Calculated properties

| Formula | Space group | System | Functional | Remark | Formation energy with the Fermi level at midgap [eV] |
|---|---|---|---|---|---|
| Ag2MgGeS4 | I-4 | Ag vacancy, site 2c at 0 0.5 0.25, in the growth that favours it most | r²SCAN with HSE06 band edges | further charges may be stable | 0.38 |
| Ca2Bi2Se5 | P-3m1 | Se on Bi's site, in the growth that favours it most | r²SCAN+rVV10 with HSE06 band edges | further charges may be stable | 1.02 |
| SrGa2O4 | P21/c | F at the O position (F_O), 4e site, x = 0.19, y = 0.72, z = 0.42, in the growth limit that most favours the defect | r²SCAN with HSE06 band edges | - | 0.08 |
| Nd(IO3)3 | P21/c | Cl at the O position (Cl_O), position 4e, fractional coordinates 0.33, 0.59, 0.88, with the crystal's decomposition phases as atomic reservoirs | r²SCAN with HSE06 band edges | further charges may be stable | 2.51 |
| CaLaAgTe3 | P21/m | N on Te's site, site 2e at 0.58 0.25 0.34, in the growth that favours it most | r²SCAN+rVV10 with HSE06 band edges | further charges may be stable | 3.11 |
| wurtzite ZnO | P63mc | F at the O position (F_O), under the most favorable growth conditions for the defect | r²SCAN with HSE06 band edges | further charges may be stable | -0.78 |
| C15H13F | Cc | O at the F position (O_F), in equilibrium with the host's decomposition products | r²SCAN+rVV10 with HSE06 band edges | further charges may be stable | 1.03 |
| Cs3IO5 | Cmcm | Cl at the O position (Cl_O), Wyckoff position 8g (0.19, 0.75, 0.25), in equilibrium with the host's decomposition products | r²SCAN with HSE06 band edges | - | 2.35 |
| CaMgGe | Pnma | native Ge interstitial (Ge_i), under the most favorable growth conditions for the defect | r²SCAN with HSE06 band edges | further charges may be stable | 2.54 |
| Cd2TeSe | P-4m2 | V on Cd's site, in the growth that favours it most | r²SCAN+rVV10 with HSE06 band edges | further charges may be stable | 0.96 |
| La4SiO8 | Pnma | missing O atom (v_O), 8d site (0.0, 0.51, 0.26), growth conditions most favorable to the defect | r²SCAN with HSE06 band edges | - | -0.91 |
| Na2Se3 | Pnma | Cl on Se's site, site 4c at 0.25 0.25 0.84, in the growth that favours it most | r²SCAN with HSE06 band edges | further charges may be stable | 0.99 |